Calculated properties

ScNb2Ru3 (space group P4/mmm) by r2SCAN => reflectance (450 nm) 57 %, reflectance (550 nm) 55 %, reflectance (633 nm) 55 %, reflectance (650 nm) 55 %